DFT results

With PBEsol, we obtain for cubic BiPu4P3 in Pm-3m, cubic a cell volume per atom of 24 Å3/atom.
Calculations on orthorhombic CdCeCsSe3 in Cmcm, orthorhombic with HSE06+D3 yield a ΔE_f of -1.6 eV atom⁻¹.
Calculations on amorphous Hf86Ti14 oxide with r2SCAN+rVV10 (remark: a learned potential made the glass; this method failed its lab check; its conductivities tend to be low) yield an AF thermal conductivity at 600 K of 1.04 W/mK.
Calculations on the (110) surface of V2O5 in I4/mmm with r2SCAN+rVV10 yield a γ_surf of 0.5 J/m^2.
With r2SCAN, we obtain for Ba2Pt3CuGa4 in P-4m2 a L* of 82, a CIELAB a* (+ red, − green) of -6, a CIELAB yellow-blue coordinate b* of 10 and a C*_ab of 11.
Calculations on Al3PAsSb in C222 with PBEsol yield a lowest optical phonon frequency at Γ (imaginary shown as negative) of 70.33 cm⁻¹.
Calculations on RbYO2 in R-3m with HSE06 yield a theoretical minimum direct band gap of 5.34 eV.
With r2SCAN+rVV10 shifted to the HSE06 gap, we obtain for C10H12F6FeN4O6S2 in P-1 a photon energy at which the direct absorption coefficient reaches 1 μm⁻¹ of 5.99 eV, a theoretical E_onset − E_g of 2.15 eV, a photon energy at which the direct absorption coefficient reaches 10 μm⁻¹ of 6.03 eV, an absorption coefficient at 589 nm from direct transitions of 0.00 per μm and a theoretical maximum power conversion efficiency of a 0.5 μm thick solar cell from direct absorption of 0.0 %.